HSE06 run on MgLi₂GeTe₄ in I4̄, No. 82 finished: calculated direct gap Eg^dir = 2.16 eV
r2SCAN+rVV10 run on C₇H₄Cl₂N₄ in P2₁/c, No. 14 finished: E_above_hull = 359 meV per atom, cohesive energy per atom = 4.93 eV per atom, volumetric mass density = 1.77 g/cm3
r2SCAN+rVV10 with HSE06 band edges run on MgCu₂SiTe₃S in Cm, No. 8, substitutional P impurity at the Si site, in the growth that favours it most finished: formation energy with the Fermi level at midgap = 2.14 eV
r2SCAN+rVV10 and r2SCAN run on defect chalcopyrite CdIn2Se4 in I-4 finished: highest longitudinal piezoelectric constant e = 0.28 C/m², maximum longitudinal piezoelectric strain constant = 5.9 pC/N, largest piezoelectric shear constant d = 11.5 pC/N, absolute hydrostatic piezoelectric constant dh = 0.0 pC/N, maximum longitudinal piezoelectric voltage coefficient g33* = 63.9 mV m/N, maximum thickness-mode electromechanical coupling coefficient k_t² = 1.3 %
PBEsol run on Sn₂BaO₃ in Imma, No. 74 finished: E_f = -1.88 eV per atom
r2SCAN run on CaMg2Au2In2 in R-3m finished: indium electric field gradient (EFG) asymmetry parameter = 0.00, magnitude of CQ(In) = 451 MHz, highest nuclear quadrupole resonance frequency of indium = 75.2 MHz
r2SCAN run on Na₂TeO₄ in Pbcn, No. 60 finished: Na RMS displacement per axis at 298 K = 0.120 Å, Te RMS displacement per axis at 298 K = 0.072 Å, O RMS displacement per axis at 298 K = 0.097 Å
r2SCAN+D3 run on Tl3VS4 in I-43m finished: E_f = -0.72 eV per atom